Calculated properties

r2SCAN+rVV10 predicts that triclinic C₁₆H₂₀N₁₀O₈Zn (P1̄) has a stiffness coefficient c45 of -1.0 GPa, a stiffness coefficient c46 of -0.7 GPa and a stiffness coefficient c56 of -0.4 GPa.

r2SCAN+rVV10 predicts that orthorhombic In₂S₃ (Imm2) has a stiffness coefficient c44 of 20.4 GPa, a stiffness coefficient c55 of 23.6 GPa and a stiffness coefficient c66 of 5.7 GPa.

r2SCAN+rVV10 predicts that triclinic C₃₀H₃₂N₂ (P1̄) has a stiffness coefficient c45 of -4.0 GPa, a stiffness coefficient c46 of -0.9 GPa and a stiffness coefficient c56 of -2.1 GPa.

r2SCAN+rVV10 gives triclinic In₂S₃TeZn (P1) a stiffness coefficient c11 of 52.7 GPa, a stiffness coefficient c12 of 35.2 GPa, a stiffness coefficient c13 of 32.0 GPa, a stiffness coefficient c22 of 55.5 GPa, a stiffness coefficient c23 of 32.0 GPa and a stiffness coefficient c33 of 58.2 GPa.

r2SCAN gives monoclinic Ga₂LaSr (P2₁/m) a stiffness coefficient c11 of 60.4 GPa, a stiffness coefficient c12 of 20.3 GPa, a stiffness coefficient c13 of 27.4 GPa, a stiffness coefficient c22 of 87.4 GPa, a stiffness coefficient c23 of 22.6 GPa and a stiffness coefficient c33 of 71.5 GPa.

r2SCAN gives tetragonal IrLa₂Pd₃Si₄ (P4̄m2) a stiffness coefficient c11 of 216 GPa, a stiffness coefficient c12 of 67.5 GPa, a stiffness coefficient c13 of 111 GPa, a stiffness coefficient c33 of 194 GPa, a stiffness coefficient c44 of 76.8 GPa and a stiffness coefficient c66 of 20.4 GPa.

r2SCAN predicts that monoclinic BiTeTi₃ (P2₁/m) has a stiffness coefficient c46 of 1.6 GPa.

r2SCAN gives orthorhombic Al₅CuRh₆ (Cmmm) a stiffness coefficient c44 of 124 GPa, a stiffness coefficient c55 of 124 GPa and a stiffness coefficient c66 of 93.8 GPa.

r2SCAN predicts that orthorhombic Li₂O₄S (Cmcm) has a stiffness coefficient c44 of 46.0 GPa, a stiffness coefficient c55 of 19.7 GPa and a stiffness coefficient c66 of 27.3 GPa.

r2SCAN gives orthorhombic Ni₃Ru₃V₂ (Pmmm) a stiffness coefficient c44 of 187 GPa, a stiffness coefficient c55 of 178 GPa and a stiffness coefficient c66 of 178 GPa.

r2SCAN gives orthorhombic Ag₂Al₃Y₃ (Cmcm) a stiffness coefficient c44 of 40.6 GPa, a stiffness coefficient c55 of 52.6 GPa and a stiffness coefficient c66 of 44.8 GPa.

r2SCAN gives Y2Rh2Sn (C2/c) a stiffness coefficient c11 of 159 GPa, a stiffness coefficient c12 of 88.3 GPa, a stiffness coefficient c13 of 82.3 GPa, a stiffness coefficient c22 of 146 GPa, a stiffness coefficient c23 of 90.9 GPa and a stiffness coefficient c33 of 154 GPa.

r2SCAN gives monoclinic NiSiSr (P2₁/c) a stiffness coefficient c11 of 81.4 GPa, a stiffness coefficient c12 of 25.4 GPa, a stiffness coefficient c13 of 40.8 GPa, a stiffness coefficient c22 of 75.2 GPa, a stiffness coefficient c23 of 45.4 GPa and a stiffness coefficient c33 of 111 GPa.

PBEsol+U predicts that monoclinic BaCoF₄ (Cc) has a stiffness coefficient c11 of 145 GPa, a stiffness coefficient c12 of 41.2 GPa, a stiffness coefficient c13 of 66.7 GPa, a stiffness coefficient c22 of 71.0 GPa, a stiffness coefficient c23 of 38.2 GPa and a stiffness coefficient c33 of 82.6 GPa.

r2SCAN+rVV10 gives C5H4N2O7U (P21/c) a stiffness coefficient c46 of -13.1 GPa.

r2SCAN gives monoclinic Ag₅F (Cm) a stiffness coefficient c46 of -7.2 GPa.

r2SCAN gives orthorhombic B₇CoNb₃ (Cmcm) a stiffness coefficient c11 of 551 GPa, a stiffness coefficient c12 of 145 GPa, a stiffness coefficient c13 of 156 GPa, a stiffness coefficient c22 of 563 GPa, a stiffness coefficient c23 of 162 GPa and a stiffness coefficient c33 of 565 GPa.

r2SCAN predicts that triclinic Lu₃O₂₄Y₁₃ (P1) has a stiffness coefficient c11 of 250 GPa, a stiffness coefficient c12 of 102 GPa, a stiffness coefficient c13 of 101 GPa, a stiffness coefficient c22 of 246 GPa, a stiffness coefficient c23 of 107 GPa and a stiffness coefficient c33 of 245 GPa.

r2SCAN+U gives trigonal NiO₆SnTe (P3̄1c) a stiffness coefficient c11 of 342 GPa, a stiffness coefficient c12 of 139 GPa, a stiffness coefficient c13 of 138 GPa, a stiffness coefficient c33 of 267 GPa, a stiffness coefficient c44 of 129 GPa and a stiffness coefficient c15 of 1.9 GPa.

r2SCAN+U predicts that monoclinic Fe₃O₁₀P₂ (P2₁/c) has a stiffness coefficient c46 of 2.9 GPa.

r2SCAN+rVV10 gives Ba2EuCl7 (P21/c) a stiffness coefficient c46 of 1.4 GPa.

r2SCAN+rVV10 gives tetragonal Ba₈Bi₄O₃ (I4/mmm) a stiffness coefficient c11 of 61.1 GPa, a stiffness coefficient c12 of 35.7 GPa, a stiffness coefficient c13 of 18.0 GPa, a stiffness coefficient c33 of 50.8 GPa, a stiffness coefficient c44 of 10.5 GPa and a stiffness coefficient c66 of 28.8 GPa.

r2SCAN+rVV10 predicts that orthorhombic AuGeTe₂ (Pmm2) has a stiffness coefficient c44 of 14.5 GPa, a stiffness coefficient c55 of 53.2 GPa and a stiffness coefficient c66 of 20.6 GPa.

r2SCAN+rVV10 gives C6H5N3 (P21/m) a stiffness coefficient c44 of 9.0 GPa, a stiffness coefficient c55 of 4.4 GPa, a stiffness coefficient c66 of 5.7 GPa, a stiffness coefficient c15 of 0.5 GPa, a stiffness coefficient c25 of -5.2 GPa and a stiffness coefficient c35 of -6.1 GPa.